Computed values

orthorhombic Pt3GaSi5 (Imm2), aluminum dissolved at low concentration by r2SCAN => ΔH_sol(Al on Si site) -1.12 eV, Al_Si defect relaxation volume ΔV_rel 1.0 Å3
hexagonal ScFe3Ge2 (P6/mmm) by r2SCAN => perceptual lightness L* 77, CIELAB a* 2, CIELAB b* 2, CIE 1976 a,b chroma 3
ζ-Fe2N-type W2C (111) on top of tetragonal NbAs (001) by r2SCAN+rVV10 => shortest interfacial contact distance 2.21 angstrom
trigonal CeMgInBr6 (P-31c) by r2SCAN+U shifted to the HSE06 gap => ordinary refractive index at 589 nm 1.85, refractive index n_c at 589 nm 1.84